Computed values

diffusion Monte Carlo on cohesion (with LDA's fixed nodes, against r2SCAN) gives tristrontium aluminate (I4/mmm, No. 139) a DMC correction to the cohesive energy of -0.06 eV/atom.